Calculated properties

crystal; symmetry; theory; result
Cr3O8; C2/m; r2SCAN+U+rVV10; "effective mass of electrons along the crystallographic b axis 3.0 m_e; electron effective mass at 9° from c* 8.5 m_e; me* (9° from [100]) 33 m_e"
Al6 Ca4 O16 W1; I-4, No. 82; r2SCAN; "me* in the ab plane 0.56 m_e; electron effective mass along c 0.55 m_e"
C12H18N2O4; P21; r2SCAN+rVV10; "effective mass of electrons along the crystallographic b axis 13 m_e; electron effective mass along a 28 m_e"
C12H8BrFO; Cc, No. 9; r2SCAN+rVV10; "me* (12° from [100]) 2.2 m_e; electron effective mass at 12° from c* 5.2 m_e; effective mass of electrons along the crystallographic b axis 23 m_e"
C6H8FeN8O2S2; C2/c, No. 15; r2SCAN+rVV10; "electron effective mass along a 8.5 m_e; effective mass of electrons along the crystallographic b axis 8.8 m_e"
Cs2Ag2MnCl6; C2/m; r2SCAN+U+rVV10; "effective mass of electrons along the crystallographic b axis 0.37 m_e; electron effective mass along a 0.43 m_e; electron effective mass perpendicular to the ab plane 0.51 m_e"
C6 Cs2 Mn1 N6 Na1; P21/c, No. 14; r2SCAN; "effective mass of electrons along the crystallographic b axis 11 m_e; me* (11° from [100]) 22 m_e"
O3 Rh1 Sc1; Pnma, No. 62; r2SCAN; "effective mass of electrons along the crystallographic b axis 1.5 m_e; electron effective mass along c 2.1 m_e; electron effective mass along a 9.4 m_e"
Gd1 K3 O6 Sb2; P-3m1, No. 164; r2SCAN; "me* in the ab plane 0.72 m_e; electron effective mass along c 1.1 m_e"
SnCl2·2H2O; P21/c, No. 14; r2SCAN+rVV10; "electron effective mass along c 0.77 m_e; effective mass of electrons along the crystallographic b axis 1.6 m_e; me* (⊥ bc) 4.1 m_e"
Br6 Cs1 Dy1 Mn1; P312, No. 149; r2SCAN+U+rVV10; "me* in the ab plane 1.8 m_e; electron effective mass along c 6.3 m_e"
Cs1 Pu1 Se3 Sn1; P21/m, No. 11; r2SCAN+rVV10; "effective mass of electrons along the crystallographic b axis 2.1 m_e; electron effective mass along an axis tilted 4 degrees from [101] 8.0 m_e"
Cs3 Mn1 O3; P-1, No. 2; r2SCAN; "electron effective mass at 35° from the normal to the ac plane 1.7 m_e; electron effective mass along a direction 29° from [001] 4.1 m_e; electron effective mass at 45° from the b axis 6.2 m_e"
Ba2 Bi2 S1 Sr2; I4/mmm, No. 139; r2SCAN+rVV10; "me* in the ab plane 0.21 m_e; electron effective mass along c 1.1 m_e"
SnS2; I-42d; r2SCAN+rVV10; "me* in the ab plane 0.33 m_e; electron effective mass along c 0.37 m_e"
Ca3 H2 Sn1; Cmcm, No. 63; r2SCAN; "electron effective mass along c 0.15 m_e; effective mass of electrons along the crystallographic b axis 0.64 m_e; electron effective mass along a 0.72 m_e"